First-principles data

At the Boltzmann equation in PET-MAD, on a structure that the potential relaxed and DFT didn't level, SrSc2S4 in P2/m (temperature: 300) shows a mean lattice thermal conductivity at 300 K by the Boltzmann equation in a learned potential of 5.07 W/(m K), a lattice thermal conductivity in its best direction at 300 K by the Boltzmann equation in a learned potential of 6.60 W/(m K), a lattice thermal conductivity in its worst direction at 300 K by the Boltzmann equation in a learned potential of 3.44 W/(m K), a ratio of the best direction's lattice thermal conductivity to the worst's at 300 K by the Boltzmann equation in a learned potential of 1.92, a mean lattice thermal conductivity with one isotope of each element at 300 K by the Boltzmann equation in a learned potential of 5.09 W/(m K) and a mean width of the phonons, as a share of their frequency, at 300 K by the Boltzmann equation in a learned potential of 1.5 %. According to Boltzmann equation in PET-MAD, on a structure that the potential relaxed and DFT didn't, RbBe2(BO3)F2 in R-3c (temperature: 300) has a mean lattice thermal conductivity at 300 K by the Boltzmann equation in a learned potential of 3.64 W/(m K), a mean lattice thermal conductivity with one isotope of each element at 300 K by the Boltzmann equation in a learned potential of 3.68 W/(m K), a mean width of the phonons, as a share of their frequency, at 300 K by the Boltzmann equation in a learned potential of 4.0 %, a share of the lattice thermal conductivity that is tunnelling between modes at 300 K by the Boltzmann equation in a learned potential of 12 %, a share of the heat-carrying phonons' scattering that is by four-phonon collisions at 300 K by the Boltzmann equation in a learned potential of 13 % and a free path beyond which half of the heat is carried at 300 K by the Boltzmann equation in a learned potential of 4.7 nm. At the Boltzmann equation in PET-MAD, on a structure that the potential relaxed and DFT didn't level, K<sub>2</sub>S (potassium sulfide) in Pnma (temperature: 300) shows a mean lattice thermal conductivity at 300 K by the Boltzmann equation in a learned potential of 0.91 W/(m K), a lattice thermal conductivity in its best direction at 300 K by the Boltzmann equation in a learned potential of 0.97 W/(m K), a lattice thermal conductivity in its worst direction at 300 K by the Boltzmann equation in a learned potential of 0.86 W/(m K), a ratio of the best direction's lattice thermal conductivity to the worst's at 300 K by the Boltzmann equation in a learned potential of 1.13, a mean lattice thermal conductivity with one isotope of each element at 300 K by the Boltzmann equation in a learned potential of 0.91 W/(m K) and a mean width of the phonons, as a share of their frequency, at 300 K by the Boltzmann equation in a learned potential of 7.3 %. According to Boltzmann equation in PET-MAD, on a structure that the potential relaxed and DFT didn't, SrHgSn2O6 in Pmc21 (temperature: 300) has a mean lattice thermal conductivity at 300 K by the Boltzmann equation in a learned potential of 2.41 W/(m K), a lattice thermal conductivity in its best direction at 300 K by the Boltzmann equation in a learned potential of 2.56 W/(m K), a lattice thermal conductivity in its worst direction at 300 K by the Boltzmann equation in a learned potential of 2.23 W/(m K), a ratio of the best direction's lattice thermal conductivity to the worst's at 300 K by the Boltzmann equation in a learned potential of 1.15, a mean lattice thermal conductivity with one isotope of each element at 300 K by the Boltzmann equation in a learned potential of 2.42 W/(m K) and a mean width of the phonons, as a share of their frequency, at 300 K by the Boltzmann equation in a learned potential of 3.3 %. According to Boltzmann equation in PET-MAD, on a structure that the potential relaxed and DFT didn't, CsNa2AuO2 in Pnnm (temperature: 300) has a mean lattice thermal conductivity at 300 K by the Boltzmann equation in a learned potential of 1.64 W/(m K), a lattice thermal conductivity in its best direction at 300 K by the Boltzmann equation in a learned potential of 1.96 W/(m K), a lattice thermal conductivity in its worst direction at 300 K by the Boltzmann equation in a learned potential of 1.25 W/(m K), a ratio of the best direction's lattice thermal conductivity to the worst's at 300 K by the Boltzmann equation in a learned potential of 1.57, a mean lattice thermal conductivity with one isotope of each element at 300 K by the Boltzmann equation in a learned potential of 1.64 W/(m K) and a mean width of the phonons, as a share of their frequency, at 300 K by the Boltzmann equation in a learned potential of 3.9 %. According to Boltzmann equation in PET-MAD, on a structure that the potential relaxed and DFT didn't, Ca<sub>2</sub>ZnBr<sub>6</sub> (calcium zinc bromide) in Cm (temperature: 300) has a mean lattice thermal conductivity at 300 K by the Boltzmann equation in a learned potential of 0.77 W/(m K), a lattice thermal conductivity in its best direction at 300 K by the Boltzmann equation in a learned potential of 0.94 W/(m K), a lattice thermal conductivity in its worst direction at 300 K by the Boltzmann equation in a learned potential of 0.64 W/(m K), a ratio of the best direction's lattice thermal conductivity to the worst's at 300 K by the Boltzmann equation in a learned potential of 1.47, a mean lattice thermal conductivity with one isotope of each element at 300 K by the Boltzmann equation in a learned potential of 0.77 W/(m K) and a mean width of the phonons, as a share of their frequency, at 300 K by the Boltzmann equation in a learned potential of 3.9 %. According to Boltzmann equation in PET-MAD, on a structure that the potential relaxed and DFT didn't, BaBr<sub>5</sub>ClSr<sub>2</sub> in Pm (temperature: 300) has a mean lattice thermal conductivity at 300 K by the Boltzmann equation in a learned potential of 0.57 W/(m K), a lattice thermal conductivity in its best direction at 300 K by the Boltzmann equation in a learned potential of 0.62 W/(m K), a lattice thermal conductivity in its worst direction at 300 K by the Boltzmann equation in a learned potential of 0.53 W/(m K), a ratio of the best direction's lattice thermal conductivity to the worst's at 300 K by the Boltzmann equation in a learned potential of 1.17, a mean lattice thermal conductivity with one isotope of each element at 300 K by the Boltzmann equation in a learned potential of 0.58 W/(m K) and a mean width of the phonons, as a share of their frequency, at 300 K by the Boltzmann equation in a learned potential of 6.3 %. According to Boltzmann equation in PET-MAD, on a structure that the potential relaxed and DFT didn't, N<sub>3</sub>SiYZn in Cc (temperature: 300) has a mean lattice thermal conductivity at 300 K by the Boltzmann equation in a learned potential of 8.32 W/(m K), a lattice thermal conductivity in its best direction at 300 K by the Boltzmann equation in a learned potential of 10.87 W/(m K), a lattice thermal conductivity in its worst direction at 300 K by the Boltzmann equation in a learned potential of 6.02 W/(m K), a ratio of the best direction's lattice thermal conductivity to the worst's at 300 K by the Boltzmann equation in a learned potential of 1.80, a mean lattice thermal conductivity with one isotope of each element at 300 K by the Boltzmann equation in a learned potential of 8.42 W/(m K) and a mean width of the phonons, as a share of their frequency, at 300 K by the Boltzmann equation in a learned potential of 1.4 %. According to Boltzmann equation in PET-MAD, on a structure that the potential relaxed and DFT didn't, KZnAlN<sub>2</sub> (potassium zinc aluminum nitride) in P3m1 (temperature: 300) has a mean lattice thermal conductivity at 300 K by the Boltzmann equation in a learned potential of 13.77 W/(m K), a lattice thermal conductivity in its best direction at 300 K by the Boltzmann equation in a learned potential of 18.29 W/(m K), a lattice thermal conductivity in its worst direction at 300 K by the Boltzmann equation in a learned potential of 4.72 W/(m K), a ratio of the best direction's lattice thermal conductivity to the worst's at 300 K by the Boltzmann equation in a learned potential of 3.88, a mean lattice thermal conductivity with one isotope of each element at 300 K by the Boltzmann equation in a learned potential of 14.10 W/(m K) and a mean width of the phonons, as a share of their frequency, at 300 K by the Boltzmann equation in a learned potential of 1.0 %. According to Boltzmann equation in PET-MAD, on a structure that the potential relaxed and DFT didn't, double perovskite Ba<sub>2</sub>NbO<sub>6</sub>Sc (temperature: 300) has a mean lattice thermal conductivity at 300 K by the Boltzmann equation in a learned potential of 7.23 W/(m K), a lattice thermal conductivity in its best direction at 300 K by the Boltzmann equation in a learned potential of 7.23 W/(m K), a lattice thermal conductivity in its worst direction at 300 K by the Boltzmann equation in a learned potential of 7.23 W/(m K), a ratio of the best direction's lattice thermal conductivity to the worst's at 300 K by the Boltzmann equation in a learned potential of 1.00, a mean lattice thermal conductivity with one isotope of each element at 300 K by the Boltzmann equation in a learned potential of 7.25 W/(m K) and a mean width of the phonons, as a share of their frequency, at 300 K by the Boltzmann equation in a learned potential of 2.2 %. According to Boltzmann equation in PET-MAD, on a structure that the potential relaxed and DFT didn't, CaRh2O4 in Fd-3m (temperature: 300) has a mean lattice thermal conductivity at 300 K by the Boltzmann equation in a learned potential of 18.02 W/(m K), a lattice thermal conductivity in its best direction at 300 K by the Boltzmann equation in a learned potential of 18.02 W/(m K), a lattice thermal conductivity in its worst direction at 300 K by the Boltzmann equation in a learned potential of 18.02 W/(m K), a ratio of the best direction's lattice thermal conductivity to the worst's at 300 K by the Boltzmann equation in a learned potential of 1.00, a mean lattice thermal conductivity with one isotope of each element at 300 K by the Boltzmann equation in a learned potential of 18.14 W/(m K) and a mean width of the phonons, as a share of their frequency, at 300 K by the Boltzmann equation in a learned potential of 0.7 %. At the Boltzmann equation in PET-MAD, on a structure that the potential relaxed and DFT didn't level, Cu<sub>4</sub>SeTe<sub>3</sub>Ti in R3m (temperature: 300) shows a mean lattice thermal conductivity at 300 K by the Boltzmann equation in a learned potential of 4.16 W/(m K), a lattice thermal conductivity in its best direction at 300 K by the Boltzmann equation in a learned potential of 4.18 W/(m K), a lattice thermal conductivity in its worst direction at 300 K by the Boltzmann equation in a learned potential of 4.15 W/(m K), a ratio of the best direction's lattice thermal conductivity to the worst's at 300 K by the Boltzmann equation in a learned potential of 1.01, a mean lattice thermal conductivity with one isotope of each element at 300 K by the Boltzmann equation in a learned potential of 4.19 W/(m K) and a mean width of the phonons, as a share of their frequency, at 300 K by the Boltzmann equation in a learned potential of 2.3 %. At the Boltzmann equation in PET-OMat, on a structure that the potential relaxed and DFT didn't level, ErIO in P4/nmm (temperature: 300) shows a mean lattice thermal conductivity at 300 K by the Boltzmann equation in a learned potential of 4.31 W/(m K), a lattice thermal conductivity in its best direction at 300 K by the Boltzmann equation in a learned potential of 6.38 W/(m K), a lattice thermal conductivity in its worst direction at 300 K by the Boltzmann equation in a learned potential of 0.17 W/(m K), a ratio of the best direction's lattice thermal conductivity to the worst's at 300 K by the Boltzmann equation in a learned potential of 36.94, a mean lattice thermal conductivity with one isotope of each element at 300 K by the Boltzmann equation in a learned potential of 4.32 W/(m K) and a mean width of the phonons, as a share of their frequency, at 300 K by the Boltzmann equation in a learned potential of 2.6 %. According to Boltzmann equation in PET-MAD, on a structure that the potential relaxed and DFT didn't, CsCu<sub>3</sub>O<sub>2</sub> (cesium copper oxide) in P-3m1 (temperature: 300) has a mean lattice thermal conductivity at 300 K by the Boltzmann equation in a learned potential of 1.26 W/(m K), a lattice thermal conductivity in its best direction at 300 K by the Boltzmann equation in a learned potential of 1.59 W/(m K), a lattice thermal conductivity in its worst direction at 300 K by the Boltzmann equation in a learned potential of 0.60 W/(m K), a ratio of the best direction's lattice thermal conductivity to the worst's at 300 K by the Boltzmann equation in a learned potential of 2.63, a mean lattice thermal conductivity with one isotope of each element at 300 K by the Boltzmann equation in a learned potential of 1.27 W/(m K) and a mean width of the phonons, as a share of their frequency, at 300 K by the Boltzmann equation in a learned potential of 3.7 %. At the Boltzmann equation in PET-MAD, on a structure that the potential relaxed and DFT didn't level, CuTaO<sub>3</sub> (copper tantalum oxide) in R-3c (temperature: 300) shows a mean lattice thermal conductivity at 300 K by the Boltzmann equation in a learned potential of 4.46 W/(m K), a lattice thermal conductivity in its best direction at 300 K by the Boltzmann equation in a learned potential of 4.87 W/(m K), a lattice thermal conductivity in its worst direction at 300 K by the Boltzmann equation in a learned potential of 4.25 W/(m K), a ratio of the best direction's lattice thermal conductivity to the worst's at 300 K by the Boltzmann equation in a learned potential of 1.15, a mean lattice thermal conductivity with one isotope of each element at 300 K by the Boltzmann equation in a learned potential of 4.46 W/(m K) and a mean width of the phonons, as a share of their frequency, at 300 K by the Boltzmann equation in a learned potential of 4.6 %. According to Boltzmann equation in PET-MAD, on a structure that the potential relaxed and DFT didn't, wolframite-type GaTaO4 in P2/c (temperature: 300) has a mean lattice thermal conductivity at 300 K by the Boltzmann equation in a learned potential of 9.74 W/(m K), a lattice thermal conductivity in its best direction at 300 K by the Boltzmann equation in a learned potential of 12.29 W/(m K), a lattice thermal conductivity in its worst direction at 300 K by the Boltzmann equation in a learned potential of 6.63 W/(m K), a ratio of the best direction's lattice thermal conductivity to the worst's at 300 K by the Boltzmann equation in a learned potential of 1.85, a mean lattice thermal conductivity with one isotope of each element at 300 K by the Boltzmann equation in a learned potential of 9.77 W/(m K) and a mean width of the phonons, as a share of their frequency, at 300 K by the Boltzmann equation in a learned potential of 1.7 %.